Calculated properties

When Na2 Np3 Te6 Tl1 [C2/m] is calculated with r2SCAN+rVV10 shifted to the HSE06 gap, the computed absorption onset energy minus bandgap is 0.12 eV, the direct absorption onset at α = 10 μm⁻¹ is 2.02 eV, the coefficient of direct absorption for 589 nm light is 21 per μm and the theoretical maximum power conversion efficiency of a 0.5 μm thick solar cell from direct absorption is 27.4 %.

When Ac2 Cs3 Np1 S6 [C2/m] is calculated with r2SCAN+rVV10 shifted to the HSE06 gap, the computed absorption onset energy minus bandgap is 0.05 eV, the direct absorption onset at α = 10 μm⁻¹ is 4.09 eV, the coefficient of direct absorption for 589 nm light is 0.00 per μm and the theoretical maximum power conversion efficiency of a 0.5 μm thick solar cell from direct absorption is 17.4 %.

When CuRhGeS4 [Imma] is calculated with r2SCAN shifted to the HSE06 gap, the computed absorption onset energy minus bandgap is 0.14 eV, the direct absorption onset at α = 10 μm⁻¹ is 2.07 eV, the coefficient of direct absorption for 589 nm light is 10 per μm and the theoretical maximum power conversion efficiency of a 0.5 μm thick solar cell from direct absorption is 28.4 %.

We ran r2SCAN+U shifted to the HSE06 gap on Cr1 Mn2 O24 P6 V3 [P1] and found that its computed absorption onset energy minus bandgap is 0.01 eV, its coefficient of direct absorption for 589 nm light is 1.2 per μm and its theoretical maximum power conversion efficiency of a 0.5 μm thick solar cell from direct absorption is 17.4 %.

We ran r2SCAN+rVV10 shifted to the HSE06 gap on Tl3Bi2SbTe6 [C2/m] and found that its computed absorption onset energy minus bandgap is 0.44 eV, its direct absorption onset at α = 10 μm⁻¹ is 1.36 eV, its coefficient of direct absorption for 589 nm light is 95 per μm and its theoretical maximum power conversion efficiency of a 0.5 μm thick solar cell from direct absorption is 12.2 %.

When As4 Sn2 Sr3 [P2₁/c] is calculated with r2SCAN+rVV10 shifted to the HSE06 gap, the computed absorption onset energy minus bandgap is 0.45 eV, the direct absorption onset at α = 10 μm⁻¹ is 1.95 eV, the coefficient of direct absorption for 589 nm light is 18 per μm and the theoretical maximum power conversion efficiency of a 0.5 μm thick solar cell from direct absorption is 21.0 %.

When Pb1 Sr1 Te2 [R3̄m] is calculated with r2SCAN shifted to the HSE06 gap+SOC, the computed absorption onset energy minus bandgap is 0.11 eV, the direct absorption onset at α = 10 μm⁻¹ is 1.94 eV, the coefficient of direct absorption for 589 nm light is 14 per μm and the theoretical maximum power conversion efficiency of a 0.5 μm thick solar cell from direct absorption is 29.9 %.

We ran r2SCAN shifted to the HSE06 gap on Cu1 O8 Tc2 Tl1 [C2/m] and found that its computed absorption onset energy minus bandgap is 0.05 eV, its direct absorption onset at α = 10 μm⁻¹ is 1.86 eV, its coefficient of direct absorption for 589 nm light is 33 per μm and its theoretical maximum power conversion efficiency of a 0.5 μm thick solar cell from direct absorption is 31.0 %.

When ordered Ba₁.₅Ca₀.₅PaN₃ [C2/m] is calculated with r2SCAN shifted to the HSE06 gap, the computed absorption onset energy minus bandgap is 0.48 eV, the direct absorption onset at α = 10 μm⁻¹ is 2.48 eV, the coefficient of direct absorption for 589 nm light is 4.7 per μm and the theoretical maximum power conversion efficiency of a 0.5 μm thick solar cell from direct absorption is 18.6 %.

We ran r2SCAN+U shifted to the HSE06 gap on Fe10O9F11 [P1] and found that its computed absorption onset energy minus bandgap is 0.05 eV, its direct absorption onset at α = 10 μm⁻¹ is 3.39 eV, its coefficient of direct absorption for 589 nm light is 0.067 per μm and its theoretical maximum power conversion efficiency of a 0.5 μm thick solar cell from direct absorption is 10.0 %.

We ran r2SCAN+rVV10 shifted to the HSE06 gap on Nb3SeBr7 [P3m1] and found that its computed absorption onset energy minus bandgap is 0.00 eV, its direct absorption onset at α = 10 μm⁻¹ is 1.87 eV, its coefficient of direct absorption for 589 nm light is 3.1 per μm and its theoretical maximum power conversion efficiency of a 0.5 μm thick solar cell from direct absorption is 30.3 %.

We ran r2SCAN shifted to the HSE06 gap+SOC on I1 Sr1 Te1 Tl1 [R3m] and found that its computed absorption onset energy minus bandgap is 0.15 eV, its direct absorption onset at α = 10 μm⁻¹ is 3.19 eV, its coefficient of direct absorption for 589 nm light is 0.00 per μm and its theoretical maximum power conversion efficiency of a 0.5 μm thick solar cell from direct absorption is 8.2 %.

We ran r2SCAN+rVV10 shifted to the HSE06 gap on ordered InSe₀.₇₅S₀.₂₅ [P6₃mc] and found that its computed absorption onset energy minus bandgap is 0.09 eV, its direct absorption onset at α = 10 μm⁻¹ is 3.22 eV, its coefficient of direct absorption for 589 nm light is 2.6 per μm and its theoretical maximum power conversion efficiency of a 0.5 μm thick solar cell from direct absorption is 28.1 %.

We ran r2SCAN+rVV10 shifted to the HSE06 gap on C20H18N2O2S2 [P-1] and found that its computed absorption onset energy minus bandgap is 0.03 eV, its direct absorption onset at α = 10 μm⁻¹ is 1.99 eV and its theoretical maximum power conversion efficiency of a 0.5 μm thick solar cell from direct absorption is 23.1 %.

We ran r2SCAN+U shifted to the HSE06 gap on Co3 Nb1 O16 P4 [Pm] and found that its computed absorption onset energy minus bandgap is 0.00 eV, its direct absorption onset at α = 10 μm⁻¹ is 3.00 eV, its coefficient of direct absorption for 589 nm light is 2.4 per μm and its theoretical maximum power conversion efficiency of a 0.5 μm thick solar cell from direct absorption is 18.3 %.

When As1 Te3 V3 [P6₃/m] is calculated with r2SCAN shifted to the HSE06 gap, the computed absorption onset energy minus bandgap is 0.11 eV, the direct absorption onset at α = 10 μm⁻¹ is 0.52 eV, the coefficient of direct absorption for 589 nm light is 40 per μm and the theoretical maximum power conversion efficiency of a 0.5 μm thick solar cell from direct absorption is 0.8 %.

When Br2 Ce2 Cl3 [C2/m] is calculated with r2SCAN+U shifted to the HSE06 gap, the computed absorption onset energy minus bandgap is 0.05 eV, the direct absorption onset at α = 10 μm⁻¹ is 1.15 eV, the coefficient of direct absorption for 589 nm light is 4.1 per μm and the theoretical maximum power conversion efficiency of a 0.5 μm thick solar cell from direct absorption is 26.1 %.

We ran r2SCAN shifted to the HSE06 gap on Ca1 Cu2 O14 P4 [P1̄] and found that its computed absorption onset energy minus bandgap is 0.07 eV, its direct absorption onset at α = 10 μm⁻¹ is 2.34 eV, its coefficient of direct absorption for 589 nm light is 0.00 per μm and its theoretical maximum power conversion efficiency of a 0.5 μm thick solar cell from direct absorption is 16.9 %.

When Ga3 K1 [I4̄m2] is calculated with r2SCAN shifted to the HSE06 gap, the computed absorption onset energy minus bandgap is 0.12 eV, the direct absorption onset at α = 10 μm⁻¹ is 0.89 eV, the coefficient of direct absorption for 589 nm light is 50 per μm and the theoretical maximum power conversion efficiency of a 0.5 μm thick solar cell from direct absorption is 16.4 %.

When Na2UV2O6 [C2/m] is calculated with r2SCAN+U shifted to the HSE06 gap, the computed absorption onset energy minus bandgap is 0.06 eV, the direct absorption onset at α = 10 μm⁻¹ is 1.03 eV and the theoretical maximum power conversion efficiency of a 0.5 μm thick solar cell from direct absorption is 27.7 %.

We ran r2SCAN+rVV10 shifted to the HSE06 gap on Pb1 Te1 [P6₃/mmc] and found that its computed absorption onset energy minus bandgap is 0.99 eV, its direct absorption onset at α = 10 μm⁻¹ is 1.88 eV, its coefficient of direct absorption for 589 nm light is 62 per μm and its theoretical maximum power conversion efficiency of a 0.5 μm thick solar cell from direct absorption is 6.2 %.

We ran r2SCAN+rVV10 shifted to the HSE06 gap on Np2 Sc1 Te6 Tl3 [C2/m] and found that its computed absorption onset energy minus bandgap is 0.51 eV, its direct absorption onset at α = 10 μm⁻¹ is 1.76 eV, its coefficient of direct absorption for 589 nm light is 17 per μm and its theoretical maximum power conversion efficiency of a 0.5 μm thick solar cell from direct absorption is 18.8 %.

When C28H18N4O2 [P-1] is calculated with r2SCAN+rVV10 shifted to the HSE06 gap, the computed absorption onset energy minus bandgap is 0.12 eV, the direct absorption onset at α = 10 μm⁻¹ is 2.11 eV and the theoretical maximum power conversion efficiency of a 0.5 μm thick solar cell from direct absorption is 16.4 %.

When Mg3 Mn1 N3 [P6₃/mmc] is calculated with r2SCAN shifted to the HSE06 gap, the computed absorption onset energy minus bandgap is 0.00 eV, the direct absorption onset at α = 10 μm⁻¹ is 1.71 eV, the coefficient of direct absorption for 589 nm light is 15 per μm and the theoretical maximum power conversion efficiency of a 0.5 μm thick solar cell from direct absorption is 29.5 %.

When Sr4CoTiO8 [Cmmm] is calculated with r2SCAN+U shifted to the HSE06 gap, the computed absorption onset energy minus bandgap is 0.14 eV, the direct absorption onset at α = 10 μm⁻¹ is 2.95 eV, the coefficient of direct absorption for 589 nm light is 0.00 per μm and the theoretical maximum power conversion efficiency of a 0.5 μm thick solar cell from direct absorption is 6.6 %.

When At2 Br1 Ti1 [Amm2] is calculated with r2SCAN+rVV10 shifted to the HSE06 gap, the computed absorption onset energy minus bandgap is 0.15 eV, the direct absorption onset at α = 10 μm⁻¹ is 2.46 eV, the coefficient of direct absorption for 589 nm light is 1.9 per μm and the theoretical maximum power conversion efficiency of a 0.5 μm thick solar cell from direct absorption is 25.3 %.

We ran r2SCAN+rVV10 shifted to the HSE06 gap on K2TlPaTe4 [P2/m] and found that its computed absorption onset energy minus bandgap is 0.60 eV, its direct absorption onset at α = 10 μm⁻¹ is 2.23 eV, its coefficient of direct absorption for 589 nm light is 3.7 per μm and its theoretical maximum power conversion efficiency of a 0.5 μm thick solar cell from direct absorption is 17.1 %.

We ran r2SCAN+rVV10 shifted to the HSE06 gap on ordered Rb₀.₅Li₀.₅NpSe₂ [Cmcm] and found that its computed absorption onset energy minus bandgap is 0.09 eV, its direct absorption onset at α = 10 μm⁻¹ is 1.03 eV, its coefficient of direct absorption for 589 nm light is 1.5 per μm and its theoretical maximum power conversion efficiency of a 0.5 μm thick solar cell from direct absorption is 26.8 %.

We ran r2SCAN+U shifted to the HSE06 gap on Cr1 Mn1 O6 W1 [P1̄] and found that its computed absorption onset energy minus bandgap is 0.17 eV, its direct absorption onset at α = 10 μm⁻¹ is 2.57 eV, its coefficient of direct absorption for 589 nm light is 0.00 per μm and its theoretical maximum power conversion efficiency of a 0.5 μm thick solar cell from direct absorption is 13.5 %.

When As1 Bi1 Ca2 Rb2 [P4mm] is calculated with r2SCAN shifted to the HSE06 gap+SOC, the computed absorption onset energy minus bandgap is 0.34 eV, the direct absorption onset at α = 10 μm⁻¹ is 2.30 eV, the coefficient of direct absorption for 589 nm light is 5.9 per μm and the theoretical maximum power conversion efficiency of a 0.5 μm thick solar cell from direct absorption is 25.3 %.

When AcAg2O4 [C2/c] is calculated with r2SCAN shifted to the HSE06 gap, the computed absorption onset energy minus bandgap is 0.12 eV, the direct absorption onset at α = 10 μm⁻¹ is 1.68 eV, the coefficient of direct absorption for 589 nm light is 18 per μm and the theoretical maximum power conversion efficiency of a 0.5 μm thick solar cell from direct absorption is 26.4 %.

We ran r2SCAN shifted to the HSE06 gap on Ca1 Mg3 N6 Ta2 [C2/m] and found that its computed absorption onset energy minus bandgap is 0.67 eV, its direct absorption onset at α = 10 μm⁻¹ is 2.97 eV, its coefficient of direct absorption for 589 nm light is 0.45 per μm and its theoretical maximum power conversion efficiency of a 0.5 μm thick solar cell from direct absorption is 12.8 %.